Computed values

We ran r²SCAN on Ca2Pt2Ge [C2/c] and found that its rms displacement at 298 K (Ca, a) is 0.097 Å, its rms displacement at 298 K (Ca, b) is 0.097 Å, its rms displacement at 298 K (Ca, c) is 0.104 Å, its rms displacement at 298 K (Pt, a) is 0.080 Å, its rms displacement at 298 K (Pt, b) is 0.088 Å and its rms displacement at 298 K (Pt, c) is 0.090 Å.
We ran r2SCAN+U+rVV10 on Cs₃W₂Cl₉ [P6₃/mmc] and found that its rms displacement at 298 K (Cs, c) is 0.159 Å, its rms displacement at 298 K (Cs, perpendicular to c) is 0.154 Å, its rms displacement at 298 K (W, c) is 0.128 Å, its rms displacement at 298 K (W, perpendicular to c) is 0.119 Å, its rms displacement at 298 K (Cl, c) is 0.150 Å and its rms displacement at 298 K (Cl, perpendicular to c) is 0.147 Å.
We ran r²SCAN on YMoN3 [Ama2] and found that its rms displacement at 298 K (Y, a) is 0.065 Å, its rms displacement at 298 K (Y, b) is 0.099 Å, its rms displacement at 298 K (Y, c) is 0.081 Å, its rms displacement at 298 K (Mo, a) is 0.056 Å, its rms displacement at 298 K (Mo, b) is 0.058 Å and its rms displacement at 298 K (Mo, c) is 0.061 Å.
We ran r²SCAN on SrTeO₃ (strontium tellurite) [P2₁/c] and found that its rms displacement at 298 K (O, a) is 0.130 Å, its rms displacement at 298 K (O, b) is 0.117 Å and its rms displacement at 298 K (O, c) is 0.124 Å.
When TlTbP₂Se₆ [P2₁] is calculated with r2SCAN+rVV10, the rms displacement at 298 K (Tl, a) is 0.169 Å, the rms displacement at 298 K (Tl, b) is 0.165 Å, the rms displacement at 298 K (Tl, c) is 0.160 Å, the rms displacement at 298 K (Tb, a) is 0.107 Å, the rms displacement at 298 K (Tb, b) is 0.101 Å and the rms displacement at 298 K (Tb, c) is 0.113 Å.
When CaZnO₂ [Pnma] is calculated with r²SCAN, the rms displacement at 298 K (O, a) is 0.090 Å, the rms displacement at 298 K (O, b) is 0.079 Å and the rms displacement at 298 K (O, c) is 0.079 Å.